First-principles data

According to PBEsol+DMFT, tetragonal TaVCu6Zn4 in I4/mmm, No. 139 has a Sommerfeld coefficient γ of 15.54 mJ/(mol K²). At the PBEsol+DMFT level, CoNi4 in Immm shows a Sommerfeld coefficient γ of 111.05 mJ/(mol K²). According to PBEsol+DMFT, hexagonal niobium monotelluride (NbTe) in P-6m2, No. 187 has a Sommerfeld coefficient γ of 4.188 mJ/(mol K²). At the PBEsol+DMFT level, hexagonal Sc2NbB6 in P6/mmm, No. 191 shows a Sommerfeld coefficient γ of 4.167 mJ/(mol K²). According to PBEsol+DMFT, rhombohedral CoAgCu3 in R3m, No. 160 has a Sommerfeld coefficient γ of 48.515 mJ/(mol K²). At the PBEsol+DMFT level, tetragonal Ti2Ag3AuGa2 in P4mm, No. 99 shows a Sommerfeld coefficient γ of 25.936 mJ/(mol K²). According to PBEsol+DMFT, monoclinic Zr6Ni2ON in C2/m, No. 12 has a Sommerfeld coefficient γ of 13.98 mJ/(mol K²). According to PBEsol+DMFT, the (100) face of orthorhombic TiIn in Pmma, No. 51 (9.7-Å-thick slab) has a Sommerfeld coefficient γ of 14.882 mJ/(mol K²). At the PBEsol+DMFT level, tetragonal NbNi4Al5 in P4/mmm, No. 123 shows a Sommerfeld coefficient γ of 9.58 mJ/(mol K²). According to PBEsol+DMFT, monoclinic NiCo2Se4 in C2/m, No. 12 has a Sommerfeld coefficient γ of 12.929 mJ/(mol K²). At the PBEsol+DMFT level, orthorhombic CrFeIr6 in Pmma, No. 51 (periodic 2/2 multilayer) (remark: not the ground state) shows a Sommerfeld coefficient γ of 35.320 mJ/(mol K²). At the PBEsol+DMFT level, tetragonal Nb2Mo5 in I4/mmm, No. 139 shows a Sommerfeld coefficient γ of 10.332 mJ/(mol K²).